First-principles data

1. SiGe (P63/mmc): PET-MAD-S 1.6 (machine-learned potential) conventional cell volume (4 atoms) 70.96 Å³